Simulation summary

[PET-OMat-S (machine-learned potential)] rubidium manganese hydride (Rb₃MnH₆) (Fm3̄m, #225): K_0 = 21 GPa
[r2SCAN meta-GGA] Sc-Pd-Au compound Sc₆Pd₅Au (Cmmm, #65): K_0 = 120 GPa
[r2SCAN meta-GGA] LaYS₂F₂ (P4mm, #99): K_0 = 105 GPa
[r2SCAN meta-GGA] zirconium telluride (Zr₂Te₃) (P3̄1c, #163): K_0 = 54 GPa
[r2SCAN meta-GGA] Ti-Cu-Zn compound Ti₈Cu₃Zn (P4/mmm, #123): K_0 = 131 GPa
[PET-OMAD, Reuss's bound at 300 K, on a structure that the potential relaxed and DFT didn't] cubic AlP: K_0 = 82 GPa [measured: bulk modulus 95 GPa]
[DFT (PBEsol)] Cs2KOCl (P4/mmm): K_0 = 19 GPa
[r2SCAN meta-GGA] NaAlAs₂O₇ (P2₁/c, #14): K_0 = 94 GPa